First-principles data

Hf9Mo4Ni (P6_3/mmc) by r²SCAN -> total magnetization per formula unit 0.00 μ_B
BiY2FeO6 (R3) by TASK (remark: not the ground state) -> total magnetization per formula unit 5.0 μ_B
chalcopyrite beryllium silicon nitride by PBE -> total magnetization per formula unit 0.00 μ_B
Yb2Eu2Bi2O (I4/mmm) by r²SCAN (remark: 4f moments left out; another spin order may be lower) -> total magnetization per formula unit 13.99 μ_B
GdPd2Sn (Fm-3m) by r²SCAN -> total magnetization per formula unit 0.00 μ_B
Sr8Mg2Au (C2/m) by r²SCAN -> total magnetization per formula unit 0.73 μ_B
K2FeGe3Se8 (P2_1) by HSE06+D3 (remark: D3 may have made this false) -> total magnetization per formula unit 0.00 μ_B
MnFePtNi5 (P4/mmm) by BLYP (remark: another spin order may be lower) -> total magnetization per formula unit 9.83 μ_B
barium iron niobate (P4/mmm) by HSE03 (remark: not the ground state) -> total magnetization per formula unit 5.00 μ_B
Lu3AlO6 (Cmc2_1) by r²SCAN -> total magnetization per formula unit 0.00 μ_B
ferric oxide (Cmc2_1) by r2SCAN+U -> total magnetization per formula unit 0.00 μ_B
barium iron tantalate (P4/mmm) by PBEsol (remark: other calculations of this phase find no net moment) -> total magnetization per formula unit 4.25 μ_B
Cu3MgCdIn3Si4S16 (Pc) by r²SCAN -> total magnetization per formula unit 0.00 μ_B
NdSmO3 (R-3) by HSE06+D3 (remark: 4f moments left out) -> total magnetization per formula unit 0.00 μ_B
ScFeCo4Ga2 (I4_1/amd) by PBEsol -> total magnetization per formula unit 5.05 μ_B
CuAl6Ge2 (P-62m) by r²SCAN -> total magnetization per formula unit 0.00 μ_B
Ca2PuO6 (Pnnm) by r²SCAN -> total magnetization per formula unit 0.00 μ_B
L12 YPd3 by MS2 -> total magnetization per formula unit 0.00 μ_B
Hf2O(AsO4)2 (C2/m) by r²SCAN -> total magnetization per formula unit 0.00 μ_B
manganese(II) oxide (P4_2/mmc) by PBEsol (remark: not the ground state) -> total magnetization per formula unit 3.22 μ_B
BaHF3 (P2_1/m) by r2SCAN+rVV10 -> total magnetization per formula unit 0.00 μ_B
Na4TiO4 (P-1) by PBE -> total magnetization per formula unit 0.00 μ_B
CsAgRuCl6 (P312) by PBEsol (remark: another spin order may be lower) -> total magnetization per formula unit 2.00 μ_B
SrY3Si4 (P21/m) by r²SCAN -> total magnetization per formula unit 0.00 μ_B